DFT results

1. Na2MnCl4 in Pbam: r²SCAN+U isochoric specific heat at 298 K 0.686 J/(g K)